Simulation summary

Within DFT-r2SCAN, cubic InPdSn (space group F-43m) is found to have a distance to the convex hull of 0.0 meV/atom, an E_coh of 3.69 eV atom⁻¹, a total DOS at the Fermi energy of 0.33 per eV per atom, a γ_bare of 2.31 mJ/(mol K²), a density of 8.52 g/cm^3 and a heat of formation with spin-orbit effects included of -0.435 eV atom⁻¹.
Ta3Au4 (space group I4/mmm) was studied in DFT-r2SCAN, where its distance to the convex hull equals 65 meV/atom, its E_coh equals 5.43 eV atom⁻¹, its total DOS at the Fermi energy equals 0.70 per eV per atom, its γ_bare equals 11.48 mJ/(mol K²), its density equals 18.11 g/cm^3 and its heat of formation with spin-orbit effects included equals -0.095 eV atom⁻¹.
tetragonal PtRh4Y5 (space group P4/mmm) was studied in DFT-r2SCAN, where its distance to the convex hull equals 17 meV/atom, its E_coh equals 5.76 eV atom⁻¹, its total DOS at the Fermi energy equals 0.48 per eV per atom, its γ_bare equals 11.3 mJ/(mol K²), its density equals 8.65 g/cm^3 and its heat of formation with spin-orbit effects included equals -0.943 eV atom⁻¹.
Within r2SCAN+rVV10, tetragonal Br10Pd3Rb4 (space group I4/mmm) is found to have a distance to the convex hull of 0.0 meV/atom, an E_coh of 3.03 eV atom⁻¹, a total DOS at the Fermi energy of 0.18 per eV per atom, a γ_bare of 7.3 mJ/(mol K²) and a density of 4.80 g/cm^3.